Q: What does DFT (LDA) give for platinum (space group Fm-3m)?
A: The cell volume V is 58.88 Å³ and the number of atoms in the cell is 4.

Task: estimate the r²SCAN+D3(BJ) result for C6H5ClN2 (space group P-1).
Answer: volume of the conventional unit cell 316.5 Å³ and number of formula units Z 2

Task: estimate the r²SCAN+rVV10 result for NaLiTiOF4 (space group Pnma).
Answer: conventional cell volume (Z = 4) 412.8 Å³

Task: estimate the GFN1-xTB (tight binding) result for In2GaAlN4 (space group Pm).
Answer: conventional cell volume 117.6 Å³, number of formula units Z 1 and volume per atom 14.70 Å³

Q: What does DFT-PBE give for Mn3Fe2IrPt4 (space group P4/mmm)?
A: The unit cell volume (Z = 1) is 142.0 Å³.

Q: What does DFT-PBEsol give for Au7In2Ga2 (space group C2/m)?
A: The volume of the unit cell is 426.7 Å³, the number of formula units Z is 2 and the volume per atom is 19.39 Å³.

Task: estimate the PET-OMAD-S (machine-learned potential) result for zinc-blende gallium monoarsenide.
Answer: conventional cell volume 181.7 Å³, number of formula units Z 4 and volume per atom 22.72 Å³

Q: What does DFT-PBEsol give for NaAlTe2 (space group C2)?
A: The unit cell volume is 724.1 Å³, the number of atoms in the cell is 16 and the volume per atom is 45.26 Å³.